{"formula": "HfFe3B2", "sg": "P6/mmm", "xc": "r²SCAN", "formation energy [eV/atom]": -0.32}
{"formula": "MnPtFe6", "sg": "P-6m2", "xc": "r²SCAN", "formation energy [eV/atom]": 0.05}
{"formula": "olivine-type Lu2S4Zn", "xc": "r²SCAN", "formation energy [eV/atom]": -1.93}
{"formula": "AsGaO6Sn", "sg": "P-31c", "xc": "r²SCAN", "formation energy [eV/atom]": -1.69}
{"formula": "Fe3Si", "sg": "Pm-3m", "xc": "r²SCAN", "formation energy [eV/atom]": -0.20, "measured": "Fe3Si (Fm-3m): formation enthalpy -93.8 kJ/mol (298 K)"}
{"formula": "B6Hf2Sc", "sg": "P6/mmm", "xc": "r²SCAN", "formation energy [eV/atom]": -1.03}
{"formula": "Be3Cd4MgTe8", "sg": "P-4", "xc": "r2SCAN+rVV10", "formation energy [eV/atom]": -0.54}
{"formula": "CoF6MnZn", "sg": "P-31c", "xc": "r2SCAN+U", "formation energy [eV/atom]": -2.62}
{"formula": "YRu2Si2", "sg": "I4/mmm", "xc": "r2SCAN+rVV10", "formation energy [eV/atom]": -0.97}
{"formula": "HoMnO6Te", "sg": "C2/c", "xc": "r2SCAN+U", "formation energy [eV/atom]": -2.29}
{"formula": "ScFe6Ge4", "sg": "R-3m", "xc": "r²SCAN", "formation energy [eV/atom]": -0.23}
{"formula": "Hf2PtNi", "sg": "P21/m", "xc": "GGA-PBEsol", "formation energy [eV/atom]": -0.83}
{"formula": "ordered BaMg2Ge0.5Si1.5", "sg": "P-4m2", "xc": "r²SCAN", "formation energy [eV/atom]": -0.38}
{"formula": "ordered Mg0.5Zn0.5BeTe2", "sg": "P2/m", "xc": "r²SCAN", "formation energy [eV/atom]": -0.50}
{"formula": "B4NPSb2", "sg": "R3m", "xc": "GGA-PBEsol", "formation energy [eV/atom]": 0.44}
{"formula": "ordered Ni3Ge0.5Si0.5", "sg": "P4/mmm", "xc": "r²SCAN", "formation energy [eV/atom]": -0.30}
{"formula": "Be2Se3Zn", "sg": "Cc", "xc": "HSE", "formation energy [eV/atom]": -0.90}
{"formula": "Cs2MgSn3Se8", "sg": "P212121", "xc": "B3LYP", "remark": "it relaxed far from the starting structure", "formation energy [eV/atom]": -0.89}
{"formula": "Rb3La2ScTe6", "sg": "C2/m", "xc": "r2SCAN+rVV10", "formation energy [eV/atom]": -1.64}
{"formula": "Mg3Ni", "sg": "Pnma", "xc": "r²SCAN", "formation energy [eV/atom]": -0.05}
{"formula": "Ag7Al3", "sg": "Pm", "xc": "r²SCAN", "formation energy [eV/atom]": -0.02}
{"formula": "Pd8Ag", "sg": "I4/mmm", "xc": "r²SCAN", "formation energy [eV/atom]": 0.00}
{"formula": "AlBi2FO4", "sg": "C2/m", "xc": "GGA-PBEsol", "formation energy [eV/atom]": -1.90}
{"formula": "Ca3At4I2", "sg": "P-1", "xc": "r2SCAN+D3(BJ)", "formation energy [eV/atom]": -1.95}